Calculations on monoclinic AsTeO5 [C2/c, no. 15] with DFT-r2SCAN yield a nearest neighbours (As–O) of 1.69 Å and a nearest neighbours (Te–O) of 1.96 Å.